First-principles data

SrGeOsO6 [C2] / HSE06 / max. abs. magnetic moment per Os atom (within atomic spheres): 0.85 μB / max. abs. magnetic moment per O atom (within atomic spheres): 0.11 μB
Ti2S3 [C2/m] / HSE06 / max. abs. magnetic moment per Ti atom (within atomic spheres): 0.75 μB